Task: estimate the DFT (r2SCAN) result for RhGeSb (P21/c).
Answer: conventional cell volume 239.0 Å³ and number of formula units Z 4

Task: estimate the DFT (r2SCAN) result for CdZn26S27 (F-43m).
Answer: conventional cell volume 4270 Å³ and number of formula units Z 4